1. orthorhombic Cu5Pd5Sr2 (space group Pmmm, #47): r²SCAN convex hull distance ΔE_hull 0.0 meV atom⁻¹, cohesive energy (E_coh) 4.00 eV atom⁻¹, N(EF) 0.24 per eV per atom, unenhanced Sommerfeld coefficient γ 6.8 mJ/(mol K²), crystallographic density Dx 8.31 g cm⁻³
2. trigonal Al2Ru7 (space group P-3m1, #164): PBEsol+DMFT Sommerfeld coefficient γ 46.791 mJ/(mol K²)
3. tetragonal Ni3Pt (space group I4/mmm, #139): r²SCAN vib. entropy (50 K) 8.8 J/(mol K), vib. entropy (100 K) 36.8 J/(mol K), vib. entropy (200 K) 88.4 J/(mol K), vib. entropy (298 K) 124.4 J/(mol K), vib. entropy (600 K) 191.6 J/(mol K), vib. entropy (1000 K) 242.0 J/(mol K)
4. trigonal CoO6TeZn (space group P-31c, #163): r²SCAN+U vib. entropy (50 K) 8.1 J/(mol K), vib. entropy (100 K) 33.3 J/(mol K), vib. entropy (200 K) 94.5 J/(mol K), vib. entropy (298 K) 151.2 J/(mol K), vib. entropy (600 K) 280.8 J/(mol K), vib. entropy (1000 K) 389.7 J/(mol K)
5. non-crystalline W64B36 (at.%): r²SCAN (remark: a learned potential made the glass) N(EF) 0.41 per eV per atom, bare band specific-heat coefficient γb 1.18 ×10⁻⁴ k_B/K per atom
6. tetragonal OSZn2 (space group I-42d, #122): r²SCAN CV,m at 50 K 19.2 J/(mol K), CV,m at 100 K 43.6 J/(mol K), CV,m at 200 K 73.2 J/(mol K), CV,m at 298 K 85.6 J/(mol K), CV,m at 600 K 95.6 J/(mol K), CV,m at 1000 K 98.4 J/(mol K)
7. monoclinic BaBi2Sc (space group C2/m, #12): r²SCAN+rVV10 convex hull distance ΔE_hull 91 meV atom⁻¹, cohesive energy (E_coh) 3.78 eV atom⁻¹, N(EF) 0.28 per eV per atom, unenhanced Sommerfeld coefficient γ 2.60 mJ/(mol K²), crystallographic density Dx 6.98 g cm⁻³, formation energy with SOC -0.882 eV atom⁻¹
8. CdTi3N2 (space group P63/mmc): r²SCAN, quasi-harmonic to first order, at constant pressure, with the electrons' part, if any r2SCAN-calculated heat capacity Cp at 300 K 122.4 J/(mol K)
9. monoclinic IrO6Ra2Rb (space group P2_1/c, #14): r²SCAN convex hull distance ΔE_hull 15 meV atom⁻¹, cohesive energy (E_coh) 4.59 eV atom⁻¹, N(EF) 0.33 per eV per atom, unenhanced Sommerfeld coefficient γ 7.8 mJ/(mol K²), crystallographic density Dx 7.72 g cm⁻³, formation energy with SOC -1.813 eV atom⁻¹
10. non-crystalline Fe70B30: r²SCAN (remark: a learned potential made the glass) vibrational entropy at 300 K 2.67 k_B per atom, zero-point vibrational energy 56.0 meV atom⁻¹
11. Co5RuAl6 (space group Cmmm): r²SCAN convex hull distance ΔE_hull 0.0 meV atom⁻¹, cohesive energy (E_coh) 4.86 eV atom⁻¹, N(EF) 0.21 per eV per atom, unenhanced Sommerfeld coefficient γ 6.0 mJ/(mol K²), crystallographic density Dx 6.60 g cm⁻³
12. hexagonal Al3In2RhY3 (space group P-62m, #189), (10-10)-oriented surface, 6.2 Å thick film: PBEsol+DMFT Sommerfeld coefficient γ 20.655 mJ/(mol K²)